Cs2PbBr4 [C2/m], -2% (010) biaxial strain by DFT (r2SCAN) -> longest distance from Pb to its first shell of neighbours 3.077 Å, strain normal to the (010) plane 1.827 %